Formula & Space group & Method & Result \\
\hline
Bi7 La3 & Cmmm, No. 65 & r²SCAN+rVV10 & worst-axis ρ$_{0λ}$ 23.8 ×10⁻¹⁶ Ω m² \\
Ca3 N1 Sb1 & P6$_{3}$/mmc, No. 194 & DFT (LDA) & formation energy per atom -1.23 eV atom⁻¹ \\
C2 In2 Sc3 Zr1 & P$\bar{3}$m1, No. 164 & PET-OMAD-S (machine-learned potential) & VRH shear modulus G 54.14 GPa; isotropic Young's modulus in the Voigt–Reuss–Hill (VRH) scheme 134.1 GPa; elastic tensor component C$_{11}$ 173.0 GPa; elastic tensor component C$_{12}$ 55.76 GPa; elastic tensor component C$_{13}$ 36.10 GPa; elastic tensor component C$_{33}$ 167.6 GPa \\
Ag1 Ga1 Pd2 Sc4 & R$\bar{3}$m, No. 166 & DFT (r2SCAN) & modulus of rigidity (G) 37.6 GPa; elastic modulus (E) 101 GPa; lateral contraction ratio ν 0.34; ρ$_{calc}$ 6.35 g/cm3; bulk modulus 104 GPa; elastic anisotropy (universal index) 0.44 \\